First-principles data

At the r2SCAN+rVV10 level, Rh2Al2Bi (space group P3m1) shows a magnetic moment of 0.00 μB/formula unit. According to r2SCAN+rVV10, BaIn2P2 (space group No. 11) has a magnetic moment of 0.00 μB/formula unit. According to r2SCAN, EuCl2 (space group Fm-3m) has a magnetic moment of 7.00 μB/formula unit. According to r2SCAN, K2NaTi3Se8 (space group R-3m) has a magnetic moment of 0.00 μB/formula unit. According to PBEsol, MnV2N3 (space group Amm2) has a magnetic moment of 0.00 μB/formula unit. According to r2SCAN, Ca2LaMg (space group No. 139) has a magnetic moment of 0.00 μB/formula unit. According to r2SCAN, Sr12O11 (space group P2/m) has a magnetic moment of 0.00 μB/formula unit. According to PBEsol, FeCo3 (space group Pm-3m) has a magnetic moment of 7.33 μB/formula unit. At the PBE level, Hf4Ni7Ga4 (space group No. 215) shows a magnetic moment of 0.00 μB/formula unit. According to rSCAN, MnBeGeSiAs4 (space group No. 82) (remark: another spin order may be lower) has a magnetic moment of 5.00 μB/formula unit. At the r2SCAN level, KP2N3F2 (space group P31m) shows a magnetic moment of 0.00 μB/formula unit. At the r2SCAN+U level, pseudobrookite Fe2TiO5 shows a magnetic moment of 0.00 μB/formula unit.